First-principles data

According to r²SCAN+D3(BJ)-ATM, a neutral Si vacancy (site 2 of 2) in TiMoSi2C4 (P3m1) (32-atom cell, from the pure elements) has a formation energy of 4.13 eV. At the HSE06 level, a neutral N vacancy (6-fold site) in Hf3Zr3TiN8 (R-3m) (60-atom cell, from the pure elements) (remark: doubtful: it includes the strain energy of another functional's geometry) shows a formation energy of 4.08 eV. According to HSE06, the neutral O vacancy (V_O) in α-thorium(IV) silicate (O-rich) has a formation energy of 6.13 eV. According to r2SCAN, the neutral N vacancy (V_N) in ZrHf5N5 (C2/m) (N-rich) has a formation energy of 3.69 eV. According to MACE-MPA-0 (machine-learned potential), the neutral Ge vacancy (V_Ge) (next to 3 Ge and 1 Sn) in SnSiGe2 (P3m1) (32-atom cell, from the pure elements) has a formation energy of 1.77 eV. At the SOGGA level, a neutral Mo vacancy (site 1 of 2) in TaWMo2N4 (C2) (24-atom cell, from the pure elements) (remark: doubtful: it includes the strain energy of another functional's geometry) shows a formation energy of -0.65 eV. According to r2SCAN, a neutral Rh vacancy in Sc5Rh2In4 (Pbam) (Rh-rich) has a formation energy of 2.07 eV. At the r²SCAN-L level, the neutral Nb vacancy (V_Nb) in NbCs2Cl4I2 (I4/mmm) (36-atom cell, from the pure elements) (remark: doubtful: it includes the strain energy of another functional's geometry) shows a formation energy of 5.14 eV.